{"compound": "cubic Ti4V4Fe15Si9", "space_group": "F-43m", "system": "double counting: fixed, bands: pbesol, kelvin: 600", "method": "PBEsol+DMFT at 600 K with a fixed double counting, paramagnetic, with an assumed rate for phonons", "remark": "sensitive to the assumed scattering", "DMFT thermopower in the paramagnetic state at 600 K [uV/K]": -63}